{"formula": "gamma′-Fe3NiN", "xc": "DFT-PBEsol", "volume of the unit cell (5 atoms) [Å³]": 51.14, "volume per atom [Å³]": 10.23}
{"formula": "V2Cr2GaSe8", "sg": "Imm2", "xc": "DFT-r2SCAN", "cell volume (26 atoms) [Å³]": 557.5}
{"formula": "Ba9Pd6N2", "sg": "R-3, #148", "xc": "DFT-r2SCAN", "unit cell volume (hexagonal axes) [Å³]": 1563, "number of formula units Z": 3}
{"formula": "La4Cu3In5", "sg": "P-6m2, #187", "xc": "DFT-PBEsol", "cell volume [Å³]": 295.8, "number of atoms in the cell": 12, "volume per atom [Å³]": 24.65}